Computed values

| Compound | Symmetry | Method | E_hull [meV atom⁻¹] | Crystal binding energy relative to isolated atoms [eV atom⁻¹] | Calculated density [g/cm3] |
|---|---|---|---|---|---|
| C6H8CuN6O8 | #14 | r2SCAN+rVV10 | 306 | 4.63 | 2.31 |